{"formula": "Mn2Be17", "sg": "R-3m", "xc": "r2SCAN", "volume of the conventional unit cell (hexagonal axes, 57 atoms) [Å³]": 481.1}
{"formula": "Na9TaV2Te12", "sg": "P3m1", "xc": "r2SCAN+D3(BJ)-ATM", "volume of the conventional unit cell [Å³]": 732.4, "number of atoms in the cell": 24}
{"formula": "Bi2RuO5", "sg": "P21/c", "xc": "r2SCAN", "volume of the conventional unit cell (32 atoms) [Å³]": 471.4}
{"formula": "ZrNb2AlC2", "sg": "P63/mmc", "xc": "r2SCAN", "volume of the conventional unit cell [Å³]": 169.2, "number of atoms in the cell": 12}
{"formula": "stannite Cu2ZnSiTe4", "xc": "optB88-vdW", "volume of the conventional unit cell (16 atoms) [Å³]": 448.8, "volume per atom [Å³]": 28.05}
{"formula": "RbZnSbCl6", "sg": "P312", "xc": "MS-B86bl", "volume of the conventional unit cell [Å³]": 305.3, "number of atoms in the cell": 9, "volume per atom [Å³]": 33.92}
{"formula": "NbPt3", "sg": "P21/m", "xc": "PBE", "volume of the conventional unit cell (Z = 4) [Å³]": 254.9, "volume per atom [Å³]": 15.93}
{"formula": "Zn5SeTe4", "sg": "I-4", "xc": "Stillinger-Weber (force field)", "volume of the conventional unit cell [Å³]": 543.3, "number of atoms in the cell": 20}
{"formula": "Ga3Mo4Te11", "sg": "P321", "xc": "r2SCAN+rVV10", "volume of the conventional unit cell [Å³]": 1016, "number of atoms in the cell": 36, "volume per atom [Å³]": 28.21}
{"formula": "CsSnBiBr6", "sg": "P-31m", "xc": "PBEsol", "volume of the conventional unit cell [Å³]": 719.1, "number of atoms in the cell": 18}
{"formula": "C18H18Br2O10", "sg": "P-1", "xc": "r2SCAN+rVV10", "volume of the conventional unit cell (Z = 1) [Å³]": 471.8, "volume per atom [Å³]": 9.830}
{"formula": "Y4S5", "sg": "I4/m", "xc": "r2SCAN+rVV10", "volume of the conventional unit cell (18 atoms) [Å³]": 413.5, "volume per atom [Å³]": 22.97}
{"formula": "W2O3Se3", "sg": "Cmm2", "xc": "PET-OMat-S+D3(BJ) (machine-learned potential)", "volume of the conventional unit cell [Å³]": 425.1, "number of atoms in the cell": 16, "volume per atom [Å³]": 26.57}
{"formula": "Nb3W", "sg": "Fm-3m", "xc": "PBEsol", "volume of the conventional unit cell (Z = 4) [Å³]": 270.9}
{"formula": "Co4Pd3Pt2", "sg": "C2/m", "xc": "PBEsol", "volume of the conventional unit cell [Å³]": 235.1, "number of atoms in the cell": 18, "volume per atom [Å³]": 13.06}
{"formula": "HgZn3Se2Te2", "sg": "Pm", "xc": "Stillinger-Weber (force field)", "volume of the conventional unit cell (8 atoms) [Å³]": 214.6}
{"formula": "C10H18FNO3", "sg": "P21", "xc": "r2SCAN+rVV10", "volume of the conventional unit cell (66 atoms) [Å³]": 540.5}
{"formula": "Ta4Ru3RhGa2Al2", "sg": "Imm2", "xc": "r2SCAN", "volume of the conventional unit cell [Å³]": 363.0, "number of formula units Z": 2}
{"formula": "Th3SnO7", "sg": "P4/nmm", "xc": "r2SCAN", "volume of the conventional unit cell [Å³]": 338.1, "number of atoms in the cell": 22, "volume per atom [Å³]": 15.37}
{"formula": "Hg4S2SeTe", "sg": "Cm", "xc": "r2SCAN+D4+SOC", "volume of the conventional unit cell [Å³]": 454.0, "number of formula units Z": 2, "volume per atom [Å³]": 28.37}
{"formula": "ZrTiB4", "sg": "P6/mmm", "xc": "r2SCAN+rVV10", "volume of the conventional unit cell [Å³]": 56.16, "number of formula units Z": 1, "volume per atom [Å³]": 9.360}
{"formula": "NaTa3Ir3CuSnGeSb2", "sg": "R3m", "xc": "r2SCAN", "volume of the conventional unit cell (hexagonal axes, 36 atoms) [Å³]": 702.0, "volume per atom [Å³]": 19.50}
{"formula": "Mg2ZrSnO6", "sg": "R3", "xc": "PBEsol", "volume of the conventional unit cell (hexagonal axes, Z = 3) [Å³]": 340.1}
{"formula": "Cd2AsCl", "sg": "P3m1", "xc": "PBEsol", "volume of the conventional unit cell [Å³]": 113.8, "number of formula units Z": 1, "volume per atom [Å³]": 28.46}
{"formula": "ZrZnAl2", "sg": "I4/mmm", "xc": "r2SCAN", "volume of the conventional unit cell [Å³]": 274.1, "number of atoms in the cell": 16, "volume per atom [Å³]": 17.13}
{"formula": "WCu4", "sg": "R-3m", "xc": "PET-OMat-S (machine-learned potential)", "volume of the conventional unit cell (hexagonal axes) [Å³]": 195.7, "number of atoms in the cell": 15}
{"formula": "Ru2NiAl3", "sg": "P4/mmm", "xc": "r2SCAN", "volume of the conventional unit cell [Å³]": 76.91, "number of formula units Z": 1}
{"formula": "CdIn2SiN4", "sg": "Pmn21", "xc": "r2SCAN", "volume of the conventional unit cell (Z = 2) [Å³]": 218.1, "volume per atom [Å³]": 13.63}
{"formula": "Y3Pd3CdIn2", "sg": "Amm2", "xc": "r2SCAN", "volume of the conventional unit cell [Å³]": 392.0, "number of atoms in the cell": 18}
{"formula": "ZrSiO4 (zirconium silicate)", "sg": "Pmn21", "xc": "r2SCAN", "volume of the conventional unit cell (Z = 2) [Å³]": 123.4}
{"formula": "Cu2InAuSn2", "sg": "P-4m2", "xc": "BEEF-vdW", "volume of the conventional unit cell (6 atoms) [Å³]": 130.1, "volume per atom [Å³]": 21.68}
{"formula": "PdNi4", "sg": "R-3m", "xc": "MEAM (force field)", "volume of the conventional unit cell (hexagonal axes) [Å³]": 178.7, "number of formula units Z": 3}